First-principles data

Pb$_2$Cd$_6$Se$_4$Te$_3$S (space group Fmm2)
functional: r²SCAN
unit-cell volume (64 atoms): 2123 Å³
volume per atom: 33.17 Å³

TaWS4 (space group P-6m2)
functional: PBE+D3(BJ)
unit-cell volume (Z = 1): 108.5 Å³

RuPtCoAl$_3$ (space group P4mm)
functional: PET-OMat-S (machine-learned potential)
unit-cell volume: 79.76 Å³
number of atoms in the cell: 6

ZrTi$_2$N$_4$ (space group C2/m)
functional: r²SCAN
unit-cell volume: 291.2 Å³
number of formula units Z: 4
volume per atom: 10.40 Å³

ZrTaSi (space group P$\bar{6}$2m)
functional: r²SCAN
unit-cell volume (Z = 3): 161.2 Å³

Mo$_2$Pt$_2$Se$_7$Te (space group P3m1)
functional: GFN1-xTB (tight binding)
unit-cell volume: 229.4 Å³
number of formula units Z: 1

Mn$_5$Pb$_2$Al (space group I4/mmm)
functional: HSE03
remark: doubtful: it relaxed to a cell whose proportions differ from the given one's by over 8%
unit-cell volume: 321.4 Å³
number of atoms in the cell: 16

VMn$_2$Al (space group Fm$\bar{3}$m)
functional: SCAN+rVV10
remark: doubtful
unit-cell volume: 216.3 Å³
number of formula units Z: 4